Simulation summary

| crystal | space group | case | method | remark | result |
|---|---|---|---|---|---|
| alpha-aluminum oxide | - | (Hf_{Al}–Zn_{Al}) defect complex | HSE06 | - | binding energy of the complex (positive means attraction) for EF at the VBM -0.21 eV; binding energy of the complex (positive means attraction) for EF at midgap 0.77 eV; binding energy of the complex (positive means attraction) for neutral defects 6.52 eV |
| HfO2 | Pca21 | Si on Hf's site next to Ti on Hf's site | HSE06 | Si_Hf–Ti_Hf(-4) may not be converged | binding energy of the complex (positive means attraction) for Si_{Hf}^2- + Ti_{Hf}^2- → (Si_{Hf}-Ti_{Hf})^4- -0.34 eV |
| h-boron nitride | P63/mmc, hexagonal | (Be_{B}–H_{i}) defect complex | HSE06 | - | binding energy of the complex (positive means attraction) for EF at the VBM 1.17 eV; binding energy of the complex (positive means attraction) for EF at midgap 1.85 eV; binding energy of the complex (positive means attraction) for EF at the CBM -0.51 eV; binding energy of the complex (positive means attraction) for neutral defects 4.78 eV |
| β-Ga2O3 | C2/m | Al on Ga's site next to C on O's site | r2SCAN | - | binding energy of the complex (positive means attraction) for Al_{Ga}^0 + C_{O}^0 → (Al_{Ga}-C_{O})^0 -0.51 eV; binding energy of the complex (positive means attraction) for Al_{Ga}^0 + C_{O}^- → (Al_{Ga}-C_{O})^- -0.60 eV; binding energy of the complex (positive means attraction) for Al_{Ga}^0 + C_{O}^2- → (Al_{Ga}-C_{O})^2- -0.54 eV |